Simulation summary

According to r2SCAN+rVV10, PdO₂ (P6₃mc, hexagonal) has a square root of the per-axis mean-square displacement (MSD) of Pd at 298 K of 0.067 Å and a square root of the per-axis mean-square displacement (MSD) of O at 298 K of 0.080 Å.
At the r2SCAN + spin-orbit coupling level, n-type conduction in alpha-As₂Te₃ (C2/m, monoclinic) (remark: The undoped crystal's own electrons and holes change the coefficient by 10 μV/K or more up to 10¹⁸ per cm³ at 600 K and up to 10¹⁹ at 900 K, and the second set's often at heavier doping and lower temperature too. Those values hang on the gap, and on giving electrons and holes the same relaxation time. r2SCAN usually makes a gap too narrow. HSE06 gives these bands a gap of 0.58 eV) shows a largest ratio of power factor to scattering time at 300 K of 11 ×10¹⁰ W/(m K² s), a largest ratio of power factor to scattering time at 600 K of 31 ×10¹⁰ W/(m K² s) and a largest ratio of power factor to scattering time at 900 K of 59 ×10¹⁰ W/(m K² s).
At the PET-OMAD-S (machine-learned potential) level, Mo₅Ge₃ (I4/mcm, tetragonal) (+1.5% [001] uniaxial strain) shows a cell volume per atom of 14.9 Å³ per atom.
At the r2SCAN shifted to the HSE06 gap level, SrSc(PO₄)₂ (C2/m, monoclinic) shows a computed absorption onset energy minus bandgap of 0.46 eV, an absorption threshold for vertical transitions at α = 10 μm⁻¹ of 2.61 eV, an α at 589 nm (direct transitions only) of 0.00 per μm and a theoretical maximum power conversion efficiency of a 0.5 μm thick solar cell from direct absorption of 10.9 %.
At the r2SCAN level, MnPdO₄ (I4₁md, tetragonal) shows a cell volume per atom of 9.9 Å³ per atom.
According to r2SCAN, Mg₁₆InAl₁₂ (I4̄3m, cubic) has a bare plasma frequency ωpl of 4.34 eV, a Fermi-surface rms average of vF of 6.98 ×10⁵ m/s and an interconnect figure of merit ρλ of 20.2 ×10⁻¹⁶ Ω m².
According to SCAN+rVV10, A15 Ti₃Pd has a N(E) within ~0.4 eV of EF of 1.226 states/eV per atom.
According to r2SCAN, NbFeAl (P-62m) has a n(Nb 4d) per atom summed over filled states of 4.4, an EF-referenced center of mass of the occupied Nb 4d partial DOS of -2.44 eV, a n(Fe 3d) per atom summed over filled states of 6.8, an EF-referenced center of mass of the occupied Fe 3d partial DOS of -2.26 eV, a n(Al 3p) per atom summed over filled states of 2.3 and an EF-referenced center of mass of the occupied Al 3p partial DOS of -3.24 eV.
At the OFR2 level, CoPt₂Cu (Pmmm, orthorhombic) shows a net magnetization of 0.64 Bohr magnetons per atom.
At the r2SCAN level, CaZn₅ (P6/mmm, hexagonal) shows an axial thermal expansivity (1/a)(da/dT) at 300 K of 24.0 10⁻⁶/K, a linear thermal expansion coefficient αb at 300 K of 24.0 10⁻⁶/K and a c-axis CTE at 300 K of 16.0 10⁻⁶/K.
According to r2SCAN, delafossite CuGaO₂ has a Fröhlich-model mass m* of valence-band holes of 2.7 m_0 and an electron Fröhlich mass of 0.50 m_0.
According to r2SCAN + spin-orbit coupling, n-type conduction in AgP₃O₈ (C2/m, monoclinic) has a largest ratio of power factor to scattering time at 300 K of 3.2 ×10¹⁰ W/(m K² s), a largest ratio of power factor to scattering time at 600 K of 8.7 ×10¹⁰ W/(m K² s) and a largest ratio of power factor to scattering time at 900 K of 16 ×10¹⁰ W/(m K² s).
According to r2SCAN, cristobalite-type BAsO₄ has an elastic tensor component C11 of 126 GPa, an elastic tensor component C12 of -14.6 GPa, an elastic tensor component C13 of 50.1 GPa, an elastic tensor component C33 of 124 GPa, an elastic tensor component C44 of 56.5 GPa and an elastic tensor component C66 of 42.1 GPa.
At the PBEsol level, Y3ZnGa2 (P4/mmm) (remark: without LO-TO splitting) shows a highest Γ-point phonon frequency of 167 1/cm.
According to HSE06, GaAl₂B₂N₅ (Cm, monoclinic) ([001]–[010] shear strain: +1.8%) has a lowest Γ-point phonon frequency excluding acoustic modes (imaginary reported as negative) of 183.0 1/cm.
At the r2SCAN+rVV10 level, a-Si₀.₈₁B₀.₁₉O₀.₄₅N₀.₉₇ (remark: a learned potential made the glass) shows a longitudinal sound speed cL of 8.66 km/s and a transverse acoustic velocity of 5.01 km/s.
At the r2SCAN level, CrFeRuGe (F-43m) shows a wavelength of the reflectance dip of 500 nm and a reflectance at the dip of 55 %.
At the r2SCAN level, HfZr₃Cu₂ (P4/mmm, tetragonal) shows an electric field gradient Vzz at Hf of 1.98 ×10²¹ V/m², an EFG asymmetry (Hf) of 0.00, a Hf NQCC (absolute value) of 161 MHz, a maximum hafnium nuclear quadrupole resonance (NQR) frequency of 34.5 MHz, an electric field gradient Vzz at Cu of -1.19 ×10²¹ V/m² and an EFG asymmetry (Cu) of 0.00.
According to r2SCAN+rVV10, Sr₃Pa₂PuAs₆ (C2/m, monoclinic) has a computed band gap Eg of 0.00 eV.
At the PBEsol level, Ag₂In₂SeS₃ (C2, monoclinic) (+0.5% (001) biaxial strain) shows a cell volume per atom of 24.7 Å³ per atom.
At the r2SCAN level, NbNi₁₂Ga₃ (P4/mmm, tetragonal) (remark: the magnetic order is undecided) shows a net magnetization of 0.11 Bohr magnetons per atom.
According to r2SCAN, NiRu₂Ir₃ (C2/m, monoclinic) has an avg. Bader charge (Ni) of 0.20 e, an avg. Bader charge (Ru) of 0.22 e and an avg. Bader charge (Ir) of -0.21 e.
According to r2SCAN + spin-orbit coupling, positive charge carriers (holes) in SnAs₄Se₇ (P3̄m1, trigonal) (remark: The undoped crystal's own electrons and holes change the coefficient by 10 μV/K or more up to 10¹⁸ per cm³ at 300 K, up to 10¹⁹ at 600 K and up to 10²⁰ at 900 K, and the second set's often at heavier doping and lower temperature too. Those values, of which some even have their sign reversed, hang on the gap, and on giving electrons and holes the same relaxation time. r2SCAN usually makes a gap too narrow. HSE06 gives these bands a gap of 0.42 eV) has a thermoelectric power at 900 K and a carrier density of 1e+20 cm⁻³ of 250 uV/K and a thermoelectric power at 900 K and a carrier density of 1e+21 cm⁻³ of 124 uV/K.
At the r2SCAN level, Ba2AgZn3Al4 (P-4m2) shows a bare plasma frequency ωpl of 4.59 eV, a Fermi-surface rms average of vF of 6.14 ×10⁵ m/s, an interconnect figure of merit ρλ of 15.0 ×10⁻¹⁶ Ω m², a smallest principal plasma frequency of 3.82 eV, a largest principal value of ωp of 4.92 eV and a resistivity–mean free path product along the best axis of 12.8 ×10⁻¹⁶ Ω m².
According to r2SCAN, MgHf₃Ir₄ (R3̄m, rhombohedral) has a bare plasma frequency ωpl of 4.96 eV, a Fermi-surface rms average of vF of 4.82 ×10⁵ m/s, an interconnect figure of merit ρλ of 11.0 ×10⁻¹⁶ Ω m², a smallest principal plasma frequency of 4.75 eV, a largest principal value of ωp of 5.06 eV and a resistivity–mean free path product along the best axis of 10.7 ×10⁻¹⁶ Ω m².
At the PBEsol level, GePb2Te3 (P-3m1) (at 6 GPa) shows a lowest Γ-point phonon frequency excluding acoustic modes (imaginary reported as negative) of 61.66 1/cm.
According to r2SCAN, Y₂RhIr (Fm3̄m, cubic) has a wavelength of the reflectance dip of 390 nm and a reflectance at the dip of 31 %.
At the r2SCAN+U level, CoAuO₂ (R3̄m, rhombohedral) shows a net magnetization of 0.00 Bohr magnetons per atom.
According to r2SCAN+rVV10, C₁₀H₂₂N₂O (C2/c, monoclinic) has an E_hull of 65 meV atom⁻¹, a cohesive energy of 4.27 eV per atom and a density of 1.20 g/cm3.
At the r2SCAN level, Gd₂Cr₂C₃ (C2/m, monoclinic) shows a net magnetization of 0.00 Bohr magnetons per atom.
At the WC level, PdIn (P6/mmm, hexagonal) shows a N(E) within ~0.2 eV of EF of 0.421 states/eV per atom.
According to r2SCAN + spin-orbit coupling, Cu2MnGaTe4 (I-42m) has an anisotropy constant K of 0.23 MJ/m³, a MCA energy of 0.31 meV per magnetic atom, an anisotropy field Ba of 2.7 T, a κ (magnetic hardness) of 2.49, a BH_max limit of 9 kJ/m³ and a spin contribution to the magnetization of 0.22 T.